Simulation summary

- As1 S2 Te1 in P1: r²SCAN and r²SCAN+rVV10 (remark: signs depend on the cell's orientation) Pockels coefficient (r43) -0.69 pm/V, Pockels coefficient (r11) 0.54 pm/V, Pockels coefficient (r53) -0.51 pm/V, Pockels coefficient (r32) 0.49 pm/V, Pockels coefficient (r63) 0.45 pm/V, Pockels coefficient (r41) 0.37 pm/V
- zircon-type yttrium arsenate in I41/amd: G0W0@r²SCAN calculated excess of the least direct gap over the band gap by G0W0, before the exciton 0.00 eV
- Ba2Ag2S2Se in C2/m, -1.5% biaxial strain in the (001) plane: r²SCAN calculated smallest direct gap 1.506 eV
- NbPt4S6Se4 in P3m1, +2.4% uniaxial strain along [11-20], other dimensions held: rev-vdW-DF2 density of states within about 0.4 eV of the Fermi level 0.280 states/eV per atom, energy relative to the unstrained cell 5.613 meV/atom, uniaxial stress, positive in tension 3.886 GPa
- Au1 In1 Se2 in I-42m: r²SCAN + spin-orbit coupling undoped conductivity over relaxation time (900 K) 0.00019 ×10¹⁸ per Ω m s
- Ga1 N1 Sc2 in R-3m: r²SCAN bulk modulus 117 GPa
- Ge2 Pd3 in P-3m1: HSE06 lowest optical phonon at the zone centre (negative if imaginary) 65.40 cm⁻¹
- Ag2 Hg1 S1 Sn1 Te3 in Cm, silver vacancy (V_Ag), Δμ at the growth limit of lowest defect ΔHf: r²SCAN+rVV10 with HSE06 band edges formation energy with Fermi level in mid gap 0.31 eV